Crystal; Symmetry; Case; Method; DOS within ~0.2 eV of EF [states/eV per atom]
ZrNb2Ti3Ge2Si; Amm2; +1.2% biaxial strain in the (010) plane; DFT (LDA); 0.363
Al3NiPtRh; P3m1; -; DFT (LDA); 0.509